DFT results

tetragonal Cs3 Mg4 P4 Rb1 (space group I4mm) was studied in PET-OMat-S (machine-learned potential), where its volume equals 29.6 Å³/atom.
Within DFT-r2SCAN, CdSnO3 (space group Pnma) is found to have a density of 7.65 g/cm³, an energy above competing phases of 9 meV/atom and a cohesive energy of 4.21 eV/atom. As measured, it has a density of 7.615 g/cm³ (perovskite type, X-ray cell volume).
Within DFT-HSE06, a random alloy of Mg0.375Zn0.625Se (space group P63mc) is found to have a calculated band gap with spin-orbit coupling of 2.77 eV and a calculated gap bowing of 0.31 eV.
hexagonal Pt2 Sb1 Y1 (space group P63/mmc) was studied in MS0, where its density of states within about 0.2 eV of the Fermi level equals 0.653 states/eV per atom.
a-La16.9Al15.2Hf11.3O28.3N28.3 was studied in r²SCAN+rVV10 (remark: a learned potential made the glass), where its density equals 6.358 g/cm³, its Young's modulus equals 109.395 GPa, its mean coordination of the cations equals 5.258, its mean bond length equals 2.234 Å and its formation energy equals -2.500 eV/atom.
orthorhombic Ca1 O6 Pb1 Sn2 (space group Pmm2) (at 6 gigapascals) was studied in HSE06@PBE, where its calculated band gap equals 3.59 eV.
cubic Ga1 O6 Sr2 Ti1 (space group Fm-3m) was studied in DFT-r2SCAN, where its volume equals 11.9 Å³/atom.
orthorhombic Eu2 La1 Rh1 (space group Cmcm) was studied in DFT-r2SCAN, where its mean Bader basin volume (La) equals 37.0 Å³, its mean Bader basin volume (Eu) equals 29.3 Å³ and its mean Bader basin volume (Rh) equals 34.8 Å³.
Fluorine in an interstitial position in rhombohedral scandium oxide (Sc2O3) (space group R-3c) was studied in r²SCAN, against HSE06's band edges, where its defect's donor level, below the conduction-band bottom equals 4.01 eV, its defect's acceptor level, above the valence-band top equals 2.02 eV and its defect's deepest level, from the nearer band edge equals 2.02 eV.
Within r²SCAN with HSE06 band edges, a hafnium-site vacancy in orthorhombic Hf1 O4 Sn1 (space group Cmmm) is found to have a unpaired electrons (charge -3) of 1 and a unpaired electrons (charge -4) of 0.00.
tetragonal Ge1 Ni1 O4 Zn1 (space group P4122) (at a temperature of 300 K) was studied in r²SCAN+U, where its lattice thermal conductivity within one 100 nm grain (a) equals 8.4 W/(m K), its lattice thermal conductivity within one 100 nm grain (b) equals 8.4 W/(m K) and its lattice thermal conductivity within one 100 nm grain (c) equals 8.9 W/(m K).
tetragonal Au1 Ca1 Rh1 Si2 (space group I-4m2) was studied in DFT-r2SCAN, where its plasma frequency equals 4.72 eV, its rms Fermi velocity equals 5.14 ×10⁵ m/s, its resistivity times mean free path equals 12.1 ×10⁻¹⁶ Ω m², its lowest plasma frequency equals 4.68 eV, its highest plasma frequency equals 4.74 eV and its resistivity times mean free path along best axis equals 11.3 ×10⁻¹⁶ Ω m².